First-principles data

r²SCAN+rVV10 gives Ba3YSb3 (C2/c, no. 15) a barium 5p occupation number per atom of 6.0, a barium 5p band centre (filled states only, valence band top at zero) of -13.78 eV, an yttrium 4d occupation number per atom of 1.9, an antimony 5s occupation number per atom of 1.7, an antimony 5s band centre (filled states only, valence band top at zero) of -8.37 eV and an antimony 5p occupation number per atom of 4.6.
r²SCAN+rVV10 predicts that Y6SnSe4 (Cmcm, no. 63) has a calculated band-gap energy (incl. SOC) of 0.00 eV.